Calculated properties

Crystal; Space group; Case; Method; SCPH phonon entropy at room temperature using a machine-learned potential corrected to PBEsol [J/(mol K)]; Lowest dynamically stable temperature from SCPH with a PBEsol-corrected potential [K]
KCdI3; Cmcm; temperature: 300; self-consistent phonons (a learned potential corrected by PBEsol, on DFT's structure as the potential relaxed it when warm); 266.5; 0.0